Calculated properties

With HSE06+BSE, we obtain for CsRbHOCl (space group P1, triclinic) a lowest direct exciton binding energy of 0.965 eV, a lowest bright exciton energy of 3.913 eV and a refractive index at λ = 589 nm from the Bethe–Salpeter equation of 1.711.

With r2SCAN with HSE06's opening, we obtain for amorphous SiO2/largely crystalline HfO2 with a mixed oxide layer of 75% Nd and 25% Mo (remark: a learned potential made the glass; 4f levels left out) a calculated slab band gap of 3.642 eV.